DFT results

PET-OMat-S (machine-learned potential) predicts that L12 Ni3Mn has a unit cell volume of 44.99 Å³ and a number of atoms in the cell of 4. DFT-PBEsol predicts that cubic As1 Hf3 Ta1 (space group Pm-3m, cubic) has a unit cell volume (5 atoms) of 113.0 Å³. DFT-r2SCAN gives tetragonal Fe1 Nb2 Os1 Sb2 (space group P-4m2, tetragonal) a unit cell volume (6 atoms) of 112.0 Å³. DFT-PBEsol predicts that hexagonal O1 Sc2 Zr1 (space group P6_3/mmc, hexagonal) has a unit cell volume of 134.4 Å³ and a number of formula units Z of 2. r2SCAN+rVV10 predicts that full-Heusler Pd2TiSn has a unit cell volume of 261.4 Å³ and a number of formula units Z of 4. DFT-PBEsol predicts that tetragonal Mo1 O6 Te1 (space group P4/mmm, tetragonal) has a unit cell volume of 109.4 Å³ and a number of atoms in the cell of 8. WC gives ScInO3 (space group R-3) a unit cell volume (hexagonal axes, 30 atoms) of 368.6 Å³. r2SCAN+rVV10 predicts that rhombohedral manganese bismuth selenide has a unit cell volume (hexagonal axes) of 554.4 Å³ and a number of formula units Z of 3. DFT-PBEsol predicts that trigonal C8 Mo1 Si3 V4 (space group P3m1, trigonal) has a unit cell volume of 177.1 Å³, a number of atoms in the cell of 16 and a volume per atom of 11.07 Å³. DFT-r2SCAN predicts that orthorhombic O7 Ta1 Y3 (space group Cmcm, orthorhombic) has a unit cell volume of 581.0 Å³ and a number of formula units Z of 4. DFT-r2SCAN gives monoclinic Si4 V1 W1 (space group C2/m, monoclinic) a unit cell volume (12 atoms) of 156.1 Å³. Stillinger-Weber (force field) gives monoclinic Cd1 Hg1 S3 Zn1 (space group Cm, monoclinic) a unit cell volume of 277.3 Å³ and a number of atoms in the cell of 12. DFT-r2SCAN predicts that monoclinic sodium ferrite (space group C2/m, monoclinic) (remark: doubtful) has a unit cell volume (8 atoms) of 83.76 Å³ and a volume per atom of 10.47 Å³. DFT-PBEsol predicts that Rb2MgI4 (space group I4/mmm) has a unit cell volume of 595.5 Å³ and a number of atoms in the cell of 14. PET-OMAD-S (machine-learned potential) predicts that monoclinic Ir3 Mg2 Zn6 (space group C2/m, monoclinic) has a unit cell volume of 309.3 Å³, a number of formula units Z of 2 and a volume per atom of 14.06 Å³. rVV10 gives monoclinic Ga1 Sc3 Se1 Te5 (space group Pm, monoclinic) a unit cell volume of 295.9 Å³, a number of formula units Z of 1 and a volume per atom of 29.59 Å³. PBE+D3(BJ) gives hexagonal I1 In2 Sb1 (space group P6_3mc, hexagonal) a unit cell volume of 320.7 Å³, a number of atoms in the cell of 8 and a volume per atom of 40.09 Å³. PET-MAD-S 1.6 (machine-learned potential) predicts that monoclinic Ge3 N8 Sn3 (space group C2, monoclinic) has a unit cell volume (28 atoms) of 365.9 Å³ and a volume per atom of 13.07 Å³. rigid-ion Morse (force field) predicts that monoclinic Ge2 O8 Si1 Sn1 (space group C2/m, monoclinic) has a unit cell volume of 233.5 Å³, a number of formula units Z of 2 and a volume per atom of 9.728 Å³. vdW-DF gives Sc3HfCd4 (space group P4/mmm) a unit cell volume of 178.6 Å³ and a number of formula units Z of 1. B1WC gives cubic Al1 Be1 Ir1 Ti1 (space group F-43m, cubic) a unit cell volume (Z = 4) of 208.2 Å³. PET-MAD-S 1.6 (machine-learned potential) gives orthorhombic Mo1 P4 Ta1 W2 (space group Pmm2, orthorhombic) a unit cell volume of 118.3 Å³, a number of atoms in the cell of 8 and a volume per atom of 14.79 Å³. PET-OMat-S (machine-learned potential) predicts that orthorhombic Fe1 Ni5 (space group Cmmm, orthorhombic) has a unit cell volume of 130.9 Å³ and a number of formula units Z of 2. DFT-r2SCAN gives rhombohedral Ba1 O8 P2 Sr2 (space group R-3m, rhombohedral) a unit cell volume (hexagonal axes, 39 atoms) of 520.6 Å³. DFT-r2SCAN predicts that cubic Pt1 Sn1 Y1 (space group F-43m, cubic) has a unit cell volume (12 atoms) of 289.9 Å³. r2SCAN+U predicts that Ti2O3 (space group Pbca) has a unit cell volume (40 atoms) of 424.4 Å³ and a volume per atom of 10.61 Å³. DFT-PBEsol predicts that orthorhombic Ce2 Ru2 Zn1 (space group Immm, orthorhombic) has a unit cell volume of 190.4 Å³ and a number of atoms in the cell of 10. DFT-PBEsol gives rhombohedral In6 O1 (space group R-3m, rhombohedral) a unit cell volume (hexagonal axes, Z = 6) of 1278 Å³. SevenNet-l3i5 (machine-learned potential) predicts that tetragonal Ag1 Br6 Cs2 P1 (space group P4/mmm, tetragonal) has a unit cell volume (Z = 1) of 330.9 Å³. DFT-r2SCAN predicts that rhombohedral N3 Sm1 Th1 Zn1 (space group R3m, rhombohedral) has a unit cell volume (hexagonal axes, 18 atoms) of 317.0 Å³ and a volume per atom of 17.61 Å³. DFT-r2SCAN predicts that Y2Cu2O5 (space group C2/c) has a unit cell volume (Z = 4) of 492.8 Å³ and a volume per atom of 13.69 Å³. DFT-r2SCAN gives tetragonal Cu1 Ir1 Pt6 (space group I4/mmm, tetragonal) a unit cell volume of 235.8 Å³ and a number of formula units Z of 2.